GGA-PBEsol run on BrMgSbSe2 (space group C2/m) finished: volume of the conventional unit cell = 507.5 Å³, number of atoms in the cell = 20
r²SCAN run on MgSn2Sb2 (space group C2) finished: volume of the conventional unit cell (60 atoms) = 2093 Å³
r²SCAN run on CoTe (space group P63/mmc) finished: volume of the unit cell = 74.64 Å³, number of formula units Z = 2, volume per atom = 18.66 Å³
r²SCAN run on La2CoAu (space group R-3m) finished: cell volume V (hexagonal axes) = 315.6 Å³, number of formula units Z = 3
PET-MAD-S 1.6 (machine-learned potential) run on As2MoP2W (space group Cm) finished: unit cell volume = 192.6 Å³, number of atoms in the cell = 12
optB88-vdW run on In4Pt (space group Im-3m) finished: conventional cell volume = 270.3 Å³, number of formula units Z = 2
r2SCAN+rVV10 run on Au3NbTe4 (space group P-43m) finished: unit cell volume = 239.3 Å³, number of atoms in the cell = 8
r²SCAN run on LiCdBO3 (space group P-6) finished: cell volume = 194.8 Å³, number of formula units Z = 3
GGA-PBEsol run on Ge2IrTi2 (space group P4/mbm) finished: volume of the conventional unit cell = 152.9 Å³, number of formula units Z = 2, volume per atom = 15.29 Å³
PET-OMAD-S (machine-learned potential) run on ordered Ge1.5Si1.5N4 (space group R3) finished: unit cell volume (hexagonal axes, 42 atoms) = 438.3 Å³
SevenNet-0 (machine-learned potential) run on CrHf2Mn3 (space group R-3m) finished: volume of the unit cell (hexagonal axes, 18 atoms) = 257.9 Å³
PET-OMAD-S (machine-learned potential) run on Be3HgS2Se2 (space group R3m) finished: unit-cell volume (hexagonal axes, 24 atoms) = 426.7 Å³, volume per atom = 17.78 Å³
r2SCAN+rVV10 run on AsH2KO4 (space group I4cm) finished: unit cell volume = 430.7 Å³, number of atoms in the cell = 32
PBE0 run on anti-ReO3 Cu3N finished: volume of the unit cell (4 atoms) = 55.68 Å³, volume per atom = 13.92 Å³
r2SCAN+rVV10 run on BaO6RaTcTi (space group Cm) finished: unit-cell volume = 526.4 Å³, number of atoms in the cell = 40
GFN1-xTB (tight binding) run on MoS3SeW (space group Cm) (remark: doubtful: it relaxed to a cell whose proportions differ from the given one's by over 8%) finished: volume of the unit cell = 211.2 Å³, number of atoms in the cell = 12
rigid-ion Morse (force field) run on ordered Sn0.75Si0.25O2 (space group Immm) finished: cell volume (24 atoms) = 265.3 Å³
MACE-MPA-0+D3(BJ) (machine-learned potential) run on BiP4Sb3Te4 (space group P1) finished: conventional cell volume = 338.4 Å³, number of formula units Z = 1, volume per atom = 28.20 Å³
optB86b-vdW run on cubic F6K2Si (space group Fm-3m) finished: conventional cell volume = 516.0 Å³, number of atoms in the cell = 36
GGA-PBE run on InGaPSb (space group P3m1) finished: unit cell volume = 112.6 Å³, number of formula units Z = 1, volume per atom = 28.15 Å³
r2SCAN+rVV10 run on As2S3 (space group Ia-3) finished: cell volume V = 970.8 Å³, number of formula units Z = 8
SCAN+rVV10 run on CaFS2Sb (space group P4/nmm) (remark: doubtful: the cell isn't fully relaxed) finished: unit cell volume = 201.2 Å³, number of atoms in the cell = 10
GFN1-xTB (tight binding) run on S3SeZr2 (space group Cm) (remark: doubtful: it relaxed to a cell whose proportions differ from the given one's by over 8%) finished: conventional cell volume = 260.8 Å³, number of formula units Z = 2
DFT-LDA run on La6N4SSe (space group C2/m) finished: cell volume = 487.5 Å³, number of formula units Z = 2